Calculated properties

Calculations on niobium indium carbide (R3m) with BEEF-vdW yield a cell volume V (hexagonal axes) of 192.0 Å³ and a number of atoms in the cell of 12.